Simulation summary

Calculations on Hf2CSb (P63/mmc) with PBEsol yield a volume of the conventional unit cell (Z = 2) of 135.4 Å³.

With LDA, we obtain for Zn2PI (P3m1) a unit-cell volume (Z = 1) of 96.81 Å³.